Computed values

Formula; Symmetry; Functional; Size of the spin polarisation at Fermi level [%]; Lead of parallel spins over the best other order [meV per magnetic atom]
MnH2; I4/mmm; r²SCAN; 84; 113.2